Calculated properties

formula	space group	case	functional	remark	net moment [μB/atom]
zirconium difluoride	P6_3/mmc, #194	-	r2SCAN+D4	-	0.00
rambergite (manganese sulfide)	-	↑↓↑↓ spin order	rev-vdW-DF2	-	0.00
LuWO4	I4_1/a, #88	-	r2SCAN+U	-	0.00
Ag2Cr3NbS8	R-3m, #166	↑↑ spin arrangement	LDA	-	0.59
CsLiMoF6	C2, #5	-	r2SCAN+U	-	0.22
(Se4)(SO3F)2	P-1, #2	-	HSE06+D3	-	0.00
Ta8W	I4/mmm, #139	-	r2SCAN+rVV10	-	0.00
VB2O4	C2/c, #15	-	r2SCAN+U	-	0.00
CrMn2B4	Immm	-	r2SCAN	-	0.50
FePdPt2Ni4	P-4m2, #115	under 6 GPa pressure	mBEEF	-	0.92
KMn2InCl8	C2/m	-	r2SCAN+U+rVV10	-	0.00
La2Fe2C2N	C2/m, #12	-	r2SCAN	-	0.00
Au2RuSe3	P-1, #2	-	r2SCAN+rVV10	-	0.00
MgFeIrSn	F-43m, #216	-	MS-B86bl	-	0.48
Mg3MnO4	Cmmm, #65	in the unit cell of Mg3CuO4	HISS	-	0.62
Cd31SnSe24S8	Cm	-	HSEsol	-	0.00
La2CoGeO6	P21/c	-	r2SCAN+U	-	0.00
Sr2CoRh	R3m, #160	-	PBEsol	-	0.00
NdRuAsO	P4/nmm, #129	-	HSE06	-	0.75
RbPb2PuBr8	P2/m, #10	-	r2SCAN+U	-	0.42
MgMoPt6	P4/mmm, #123	-	r2SCAN	-	0.00
Mo6P5Te2	R3m	-	r2SCAN+D4	-	0.00
Sc2BrCl3	C2/m	-	r2SCAN+rVV10	-	0.00
Cs2KYH4F2	I4/mmm	-	r2SCAN	-	0.00
IrOs2O6	Pnnm	-	r2SCAN	the magnetic order is undecided	0.00
BaCu3Ga5	R-3m, #166	-	r2SCAN	-	0.00
SrCaGa4	P6/mmm, #191	-	r2SCAN	-	0.00
Fe3V2P6O24Te	P1	-	r2SCAN+U	-	0.00
Hf2CoCuSn2	P-42c, #112	-	r2SCAN	-	0.00
NaFeBr4	P-42c	-	r2SCAN+U+rVV10	-	0.00
VNi2Te6	C2/m	at 1.5 GPa	r2SCAN+D3(BJ)	-	0.21
kotoite (magnesium orthoborate)	-	-	r2SCAN	-	0.00